{"formula": "InSn₂Bi", "sg": "Fm-3m, No. 225", "xc": "r2SCAN+rVV10", "electrons per atom (filled shells, Sn 5p)": 2.3, "band centre from the Fermi level (filled shells, Sn 5p) [eV]": -3.02, "electrons per atom (filled shells, Bi 6s)": 1.9, "band centre from the Fermi level (filled shells, Bi 6s) [eV]": -10.78, "electrons per atom (filled shells, Bi 6p)": 2.9, "band centre from the Fermi level (filled shells, Bi 6p) [eV]": -3.21}
{"formula": "Rb₂CoBr₂F₂", "sg": "C2/m, No. 12", "xc": "r2SCAN+U+rVV10", "electrons per atom (filled shells, Rb 4p)": 6.0, "band centre from the valence band top (filled shells, Rb 4p) [eV]": -8.89, "electrons per atom (filled shells, Co 3d)": 7.2, "band centre from the valence band top (filled shells, Co 3d) [eV]": -2.61, "electrons per atom (filled shells, Br 4p)": 5.7, "band centre from the valence band top (filled shells, Br 4p) [eV]": -1.37}
{"formula": "Na2VPN4", "sg": "I-4", "xc": "r2SCAN", "electrons per atom (filled shells, V 3d)": 3.2, "band centre from the valence band top (filled shells, V 3d) [eV]": -3.23, "electrons per atom (filled shells, P 3p)": 1.1, "band centre from the valence band top (filled shells, P 3p) [eV]": -5.13, "electrons per atom (filled shells, N 2p)": 4.3, "band centre from the valence band top (filled shells, N 2p) [eV]": -2.66}
{"formula": "C₁₇H₁₃AgClN₃O₄S", "sg": "P-1, No. 2", "xc": "r2SCAN+rVV10", "electrons per atom (filled shells, N 2p)": 3.7, "band centre from the valence band top (filled shells, N 2p) [eV]": -5.22, "electrons per atom (filled shells, H 1s)": 0.6, "band centre from the valence band top (filled shells, H 1s) [eV]": -6.59, "electrons per atom (filled shells, S 3p)": 1.5, "band centre from the valence band top (filled shells, S 3p) [eV]": -7.80}
{"formula": "Hf₂Pt₃", "sg": "Cmcm, No. 63", "xc": "r2SCAN", "electrons per atom (filled shells, Hf 5d)": 2.9, "band centre from the Fermi level (filled shells, Hf 5d) [eV]": -3.30, "electrons per atom (filled shells, Pt 5d)": 8.9, "band centre from the Fermi level (filled shells, Pt 5d) [eV]": -3.75}
{"formula": "C₅H₁₂N₂O", "sg": "P2₁/c, No. 14", "xc": "r2SCAN+rVV10", "electrons per atom (filled shells, N 2p)": 4.0, "band centre from the valence band top (filled shells, N 2p) [eV]": -4.91}
{"formula": "BaMg₂AgZn", "sg": "I4mm, No. 107", "xc": "r2SCAN", "electrons per atom (filled shells, Ba 5p)": 6.0, "band centre from the Fermi level (filled shells, Ba 5p) [eV]": -13.91, "electrons per atom (filled shells, Ag 4d)": 9.9, "band centre from the Fermi level (filled shells, Ag 4d) [eV]": -5.17, "electrons per atom (filled shells, Zn 3d)": 10, "band centre from the Fermi level (filled shells, Zn 3d) [eV]": -7.35}
{"formula": "Cs₂OsCl₄F₂", "sg": "I4/mmm, No. 139", "xc": "r2SCAN+rVV10", "electrons per atom (filled shells, F 2p)": 5.5, "band centre from the valence band top (filled shells, F 2p) [eV]": -5.44}
{"formula": "BaPtGa₄", "sg": "Pmma, No. 51", "xc": "r2SCAN", "electrons per atom (filled shells, Ba 5p)": 5.9, "band centre from the Fermi level (filled shells, Ba 5p) [eV]": -13.92, "electrons per atom (filled shells, Pt 5d)": 8.9, "band centre from the Fermi level (filled shells, Pt 5d) [eV]": -4.38, "electrons per atom (filled shells, Ga 4s)": 1.2, "band centre from the Fermi level (filled shells, Ga 4s) [eV]": -6.16}
{"formula": "ErTl", "sg": "Pm-3m, No. 221", "xc": "r2SCAN", "electrons per atom (filled shells, Er 5d)": 2.0, "band centre from the Fermi level (filled shells, Er 5d) [eV]": -2.30, "electrons per atom (filled shells, Tl 6s)": 1.3, "band centre from the Fermi level (filled shells, Tl 6s) [eV]": -7.15, "electrons per atom (filled shells, Tl 6p)": 2.2, "band centre from the Fermi level (filled shells, Tl 6p) [eV]": -2.31}
{"formula": "Y₂NiCuC", "sg": "P4/mmm, No. 123", "xc": "r2SCAN", "electrons per atom (filled shells, Y 4d)": 2.1, "band centre from the Fermi level (filled shells, Y 4d) [eV]": -2.47, "electrons per atom (filled shells, Ni 3d)": 8.6, "band centre from the Fermi level (filled shells, Ni 3d) [eV]": -2.69, "electrons per atom (filled shells, Cu 3d)": 9.7, "band centre from the Fermi level (filled shells, Cu 3d) [eV]": -3.09}
{"formula": "Hf4Se", "sg": "I-42d", "xc": "r2SCAN", "electrons per atom (filled shells, Hf 5d)": 3.1, "band centre from the Fermi level (filled shells, Hf 5d) [eV]": -1.71, "electrons per atom (filled shells, Se 4p)": 4.3, "band centre from the Fermi level (filled shells, Se 4p) [eV]": -5.81}
{"formula": "HfZrTiNi₂Pd₂As₄", "sg": "Pm, No. 6", "xc": "r2SCAN", "electrons per atom (filled shells, Ni 3d)": 8.9, "band centre from the Fermi level (filled shells, Ni 3d) [eV]": -2.42, "electrons per atom (filled shells, Pd 4d)": 9.2, "band centre from the Fermi level (filled shells, Pd 4d) [eV]": -3.76, "electrons per atom (filled shells, As 4s)": 1.5, "band centre from the Fermi level (filled shells, As 4s) [eV]": -12.26}
{"formula": "C₆H₉N₃O₂", "sg": "P2₁2₁2₁, No. 19", "xc": "r2SCAN+rVV10", "electrons per atom (filled shells, C 2p)": 2.6, "band centre from the valence band top (filled shells, C 2p) [eV]": -5.35, "electrons per atom (filled shells, H 1s)": 0.6, "band centre from the valence band top (filled shells, H 1s) [eV]": -6.67, "electrons per atom (filled shells, O 2p)": 4.7, "band centre from the valence band top (filled shells, O 2p) [eV]": -3.08}
{"formula": "ScPd₈Bi₂", "sg": "C2/m, No. 12", "xc": "r2SCAN", "electrons per atom (filled shells, Bi 6p)": 3.1, "band centre from the Fermi level (filled shells, Bi 6p) [eV]": -3.82}
{"formula": "Y₃CoAl₃", "sg": "C2/m, No. 12", "xc": "r2SCAN", "electrons per atom (filled shells, Y 4d)": 2.1, "band centre from the Fermi level (filled shells, Y 4d) [eV]": -1.70, "electrons per atom (filled shells, Co 3d)": 7.9, "band centre from the Fermi level (filled shells, Co 3d) [eV]": -1.99, "electrons per atom (filled shells, Al 3p)": 2.3, "band centre from the Fermi level (filled shells, Al 3p) [eV]": -2.19}
{"formula": "Ba₃Ni₂Sb₄", "sg": "C2/m, No. 12", "xc": "r2SCAN+rVV10", "electrons per atom (filled shells, Sb 5p)": 4.2, "band centre from the Fermi level (filled shells, Sb 5p) [eV]": -2.48}
{"formula": "LaZr₂Si₄", "sg": "Immm, No. 71", "xc": "r2SCAN", "electrons per atom (filled shells, La 5d)": 2.5, "band centre from the Fermi level (filled shells, La 5d) [eV]": -3.14, "electrons per atom (filled shells, La 4f)": 0.2, "band centre from the Fermi level (filled shells, La 4f) [eV]": -2.15, "electrons per atom (filled shells, Zr 4d)": 3.2, "band centre from the Fermi level (filled shells, Zr 4d) [eV]": -2.40}
{"formula": "C₂H₅KN₃O₃PS₂", "sg": "P-1, No. 2", "xc": "r2SCAN+rVV10", "electrons per atom (filled shells, S 3p)": 4.6, "band centre from the valence band top (filled shells, S 3p) [eV]": -1.35}
{"formula": "BaMg₂InSn", "sg": "P4/nmm, No. 129", "xc": "r2SCAN", "electrons per atom (filled shells, Ba 5p)": 6.0, "band centre from the Fermi level (filled shells, Ba 5p) [eV]": -13.82, "electrons per atom (filled shells, In 5s)": 1.5, "band centre from the Fermi level (filled shells, In 5s) [eV]": -5.16, "electrons per atom (filled shells, In 5p)": 2.8, "band centre from the Fermi level (filled shells, In 5p) [eV]": -1.83}
{"formula": "TaNb4Mo5", "sg": "P4/mmm", "xc": "r2SCAN", "electrons per atom (filled shells, Ta 5d)": 3.9, "band centre from the Fermi level (filled shells, Ta 5d) [eV]": -2.13, "electrons per atom (filled shells, Nb 4d)": 4.1, "band centre from the Fermi level (filled shells, Nb 4d) [eV]": -2.10, "electrons per atom (filled shells, Mo 4d)": 5.3, "band centre from the Fermi level (filled shells, Mo 4d) [eV]": -2.01}
{"formula": "WNi9Ge2", "sg": "P4/mmm", "xc": "r2SCAN", "electrons per atom (filled shells, W 5d)": 5.0, "band centre from the Fermi level (filled shells, W 5d) [eV]": -4.24, "electrons per atom (filled shells, Ni 3d)": 8.9, "band centre from the Fermi level (filled shells, Ni 3d) [eV]": -2.47, "electrons per atom (filled shells, Ge 4s)": 1.5, "band centre from the Fermi level (filled shells, Ge 4s) [eV]": -10.17}
{"formula": "RbO₃", "sg": "P2₁, No. 4", "xc": "r2SCAN", "electrons per atom (filled shells, Rb 4p)": 6.0, "band centre from the valence band top (filled shells, Rb 4p) [eV]": -9.51, "electrons per atom (filled shells, O 2p)": 4.0, "band centre from the valence band top (filled shells, O 2p) [eV]": -3.81}
{"formula": "Sc₆ZnIn", "sg": "P4/mmm, No. 123", "xc": "r2SCAN", "electrons per atom (filled shells, Sc 3d)": 1.9, "band centre from the Fermi level (filled shells, Sc 3d) [eV]": -0.99, "electrons per atom (filled shells, Zn 3d)": 9.9, "band centre from the Fermi level (filled shells, Zn 3d) [eV]": -6.70, "electrons per atom (filled shells, In 5s)": 1.3, "band centre from the Fermi level (filled shells, In 5s) [eV]": -5.85}
{"formula": "VC₁₀O₆N₃H₈", "sg": "C2, No. 5", "xc": "r2SCAN+rVV10", "electrons per atom (filled shells, V 3d)": 3.0, "band centre from the valence band top (filled shells, V 3d) [eV]": -2.63, "electrons per atom (filled shells, C 2p)": 2.6, "band centre from the valence band top (filled shells, C 2p) [eV]": -4.99, "electrons per atom (filled shells, O 2p)": 4.7, "band centre from the valence band top (filled shells, O 2p) [eV]": -2.36}
{"formula": "Ga₂₇As₂₅N₂", "sg": "P1, No. 1", "xc": "r2SCAN", "electrons per atom (filled shells, As 4p)": 3.6, "band centre from the valence band top (filled shells, As 4p) [eV]": -3.04, "electrons per atom (filled shells, N 2p)": 4.1, "band centre from the valence band top (filled shells, N 2p) [eV]": -4.28}
{"formula": "LaRuIr₂Ga₄", "sg": "R-3m, No. 166", "xc": "r2SCAN", "electrons per atom (filled shells, Ir 5d)": 8.1, "band centre from the Fermi level (filled shells, Ir 5d) [eV]": -2.68, "electrons per atom (filled shells, Ga 4s)": 1.0, "band centre from the Fermi level (filled shells, Ga 4s) [eV]": -7.07, "electrons per atom (filled shells, Ga 4p)": 2.0, "band centre from the Fermi level (filled shells, Ga 4p) [eV]": -3.69}
{"formula": "Sc₂InN", "sg": "R-3m, No. 166", "xc": "r2SCAN", "electrons per atom (filled shells, Sc 3d)": 1.6, "band centre from the Fermi level (filled shells, Sc 3d) [eV]": -2.37, "electrons per atom (filled shells, In 5s)": 1.2, "band centre from the Fermi level (filled shells, In 5s) [eV]": -5.27, "electrons per atom (filled shells, In 5p)": 2.3, "band centre from the Fermi level (filled shells, In 5p) [eV]": -2.31}
{"formula": "K3NbO3S", "sg": "P21/m", "xc": "r2SCAN", "electrons per atom (filled shells, S 3p)": 5.0, "band centre from the valence band top (filled shells, S 3p) [eV]": -0.65}
{"formula": "Cu₂ZnGeTe₃S", "sg": "Cm, No. 8", "xc": "r2SCAN+rVV10", "electrons per atom (filled shells, Cu 3d)": 9.8, "band centre from the Fermi level (filled shells, Cu 3d) [eV]": -2.54, "electrons per atom (filled shells, Zn 3d)": 10, "band centre from the Fermi level (filled shells, Zn 3d) [eV]": -7.70, "electrons per atom (filled shells, Ge 4s)": 1.4, "band centre from the Fermi level (filled shells, Ge 4s) [eV]": -9.94}
{"formula": "CaYPt₂Ga₂", "sg": "P-3m1, No. 164", "xc": "r2SCAN", "electrons per atom (filled shells, Y 4d)": 2.0, "band centre from the Fermi level (filled shells, Y 4d) [eV]": -2.98, "electrons per atom (filled shells, Pt 5d)": 9.1, "band centre from the Fermi level (filled shells, Pt 5d) [eV]": -3.37, "electrons per atom (filled shells, Ga 4s)": 1.3, "band centre from the Fermi level (filled shells, Ga 4s) [eV]": -6.58}
{"formula": "Cs₂RbMnCl₆", "sg": "I4/mmm, No. 139", "xc": "r2SCAN+U+rVV10", "electrons per atom (filled shells, Cs 5p)": 6.0, "band centre from the valence band top (filled shells, Cs 5p) [eV]": -6.97, "electrons per atom (filled shells, Rb 4p)": 6.0, "band centre from the valence band top (filled shells, Rb 4p) [eV]": -9.32, "electrons per atom (filled shells, Mn 3d)": 5.0, "band centre from the valence band top (filled shells, Mn 3d) [eV]": -3.92}